DFT results

crystal & system & theory & density [g/cm³] & mean distance to the nearest neighbour [Å] & shortest distance from Ir to its first shell of neighbours [Å] & longest distance from Ir to its first shell of neighbours [Å] & strain normal to the (001) plane [%] & lab value \\
\hline
Ir & (001) in-plane biaxial strain of -1.5% & PBEsol & 23.13 & 2.668 & 2.668 & 2.705 & 1.241 & unstrained Ir (Fm-3m): density = 22420 kg/m³ (at STP) \\